strained cells' stresses (r2SCAN+rVV10) gives BiIrS [P213] (temperature: 600, bands: hse06, carriers: holes, doping: 19) a longitudinal elastic constant supplied to AMSET of 255 GPa. DFT (r2SCAN) gives orthorhombic ZnRhSm [#62] a superconducting gap parameter Δ without local 4f moments of 0.030 meV, a London penetration depth in the absence of 4f moments of 60 nm, a coherence length ξ neglecting 4f moments of 2400 nm, a phonon-enhanced Sommerfeld coefficient of 4.6 mJ/(K² mol of formula units), a N_↑(E_F) + N_↓(E_F) of 0.46 per eV per atom and a ħω_p of 3.9 eV.